DFT results

Crystal & Space group & Functional & Remark & Result \\
\hline
Co$_2$O$_3$ & Cmcm, no. 63 & PET-OMat-S (machine-learned potential) & not the ground state & unit cell volume 177.2 Å³; number of atoms in the cell 20; volume per atom 8.859 Å³ \\
Ge$_3$Si$_2$ & R$\bar{3}$m, no. 166 & DFT (PBEsol) & - & unit cell volume (hexagonal axes) 646.9 Å³; number of atoms in the cell 30; volume per atom 21.56 Å³ \\
Sc3Co6CdIn2 & C2/m & DFT (PBEsol) & - & unit cell volume 342.0 Å³; number of formula units Z 2 \\
Sn4AsBr5 & C2/m & DFT (PBEsol) & - & unit cell volume 659.8 Å³; number of atoms in the cell 20 \\
Cu$_2$In$_2$SSe$_3$ & C2, no. 5 & DFT (r2SCAN) & - & unit cell volume 378.8 Å³; number of formula units Z 2; volume per atom 23.68 Å³ \\
Hf$_4$Ti$_2$RhIr$_5$Bi$_2$Sb$_4$ & P2$_1$/m, no. 11 & DFT (r2SCAN) & - & unit cell volume 713.5 Å³; number of formula units Z 2 \\
Ca$_2$LaAgF$_8$ & I4/mmm, no. 139 & DFT (r2SCAN) & - & unit cell volume 350.9 Å³; number of formula units Z 2 \\
vacancy-ordered double perovskite Cs2ZrBr6 & Fm-3m & r2SCAN+rVV10 & - & unit cell volume 1255 Å³; number of formula units Z 4 \\
Heusler Ru$_2$MnSi & - & MS2 & - & unit cell volume (Z = 4) 201.1 Å³ \\
BaZnO$_2$ & P3$_1$21, no. 152 & DFT (r2SCAN) & - & unit cell volume 201.5 Å³; number of atoms in the cell 12 \\
HfZrN2Se & C2/m & r2SCAN+D3(BJ)+SOC & - & unit cell volume 299.6 Å³; number of formula units Z 4 \\
InAl$_5$N$_6$ & P31m, no. 157 & PBE+D3(BJ) & - & unit cell volume (Z = 1) 134.2 Å³ \\